r²SCAN+U+rVV10 gives Cs4CoCl6 (Cc) a magnetic moment per atom of 0.3 μB per atom.
r²SCAN gives tetragonal Fe2Ti3Zr (P4/mmm) a magnetic moment per atom of 0.1 μB per atom.
MS2 predicts that orthorhombic IrO4Pd (Cmmm) (+2.25% biaxial strain in the (001) plane, other dimensions held) has a magnetic moment per atom of 0.2 μB per atom.
r²SCAN gives triclinic Au3BaGaS4 (P-1) a magnetic moment per atom of 0.0 μB per atom.
r²SCAN+rVV10 gives cubic Cl6Fr2KYb (Fm-3m) a magnetic moment per atom of 0.1 μB per atom.
SCAN+rVV10 gives cubic CoNi (Pm-3m) a magnetic moment per atom of 1.3 μB per atom. When Co0.5Ni0.5 (alloy, Fm-3m) is measured, the saturation moment per atom is 1.14 μB.
r²SCAN+U predicts that orthorhombic F7Fe2 (Imma) has a magnetic moment per atom of 0.1 μB per atom.
r²SCAN+rVV10 gives orthorhombic CaMgS4Sn (Pnma) a magnetic moment per atom of 0.0 μB per atom.